r²SCAN predicts that TiS$_{2}$ [P4$_{2}$/nmc, tetragonal] has a unit cell volume of 109.8 Å³ and a number of formula units Z of 2. MACE-MPA-0 (machine-learned potential) predicts that Cd6Zn4Se2TeS7 [Pm] has a unit cell volume (20 atoms) of 507.6 Å³ and a volume per atom of 25.38 Å³. r²SCAN predicts that ZnSn(BO3)2 [R-3] has a unit cell volume (hexagonal axes, 30 atoms) of 288.9 Å³. r²SCAN predicts that Be$_{2}$ThGeN$_{4}$ [I-42m, tetragonal] has a unit cell volume of 174.4 Å³, a number of atoms in the cell of 16 and a volume per atom of 10.90 Å³. GGA-PBEsol predicts that Ag$_{2}$ZrCl$_{6}$ [R-3, rhombohedral] has a unit cell volume (hexagonal axes) of 658.2 Å³ and a number of atoms in the cell of 27. LDA gives Mn$_{4}$FeRu$_{3}$Ni$_{4}$Ga$_{4}$ [P-43m, cubic] a unit cell volume of 189.0 Å³ and a number of formula units Z of 1. GGA-PBEsol predicts that SrNi$_{2}$Ga$_{2}$ [P4/nmm, tetragonal] has a unit cell volume of 172.3 Å³, a number of atoms in the cell of 10 and a volume per atom of 17.23 Å³. vdW-DF2 predicts that Rh [P6$_{3}$/mmc, hexagonal] has a unit cell volume of 61.39 Å³ and a number of atoms in the cell of 4. r²SCAN gives Li2CuF4 [P2/c] a unit cell volume of 146.6 Å³, a number of formula units Z of 2 and a volume per atom of 10.47 Å³. EAM (force field) gives WMo$_{5}$ [P4/mmm, tetragonal] a unit cell volume of 94.29 Å³, a number of formula units Z of 1 and a volume per atom of 15.71 Å³. r²SCAN+rVV10 predicts that InGa2P3 [Cc] has a unit cell volume (Z = 4) of 521.8 Å³. GGA-PBEsol predicts that Al$_{2}$BP$_{3}$ [C222, orthorhombic] has a unit cell volume of 411.5 Å³ and a number of atoms in the cell of 24. GGA-PBEsol predicts that Pt$_{2}$AgS$_{4}$ [P2/m, monoclinic] has a unit cell volume (Z = 2) of 265.1 Å³. LAK gives ordered W$_{0.5}$Mo$_{0.5}$Si$_{0.5}$Ge$_{1.5}$ [Amm2, orthorhombic] a unit cell volume of 179.2 Å³, a number of atoms in the cell of 12 and a volume per atom of 14.94 Å³. SevenNet-l3i5 (machine-learned potential) gives TiW2C2 [Immm] a unit cell volume (Z = 2) of 117.4 Å³. PET-OMat-S (machine-learned potential) predicts that In$_{2}$Ga$_{4}$AsN$_{5}$ [Cm, monoclinic] has a unit cell volume of 356.1 Å³, a number of atoms in the cell of 24 and a volume per atom of 14.84 Å³.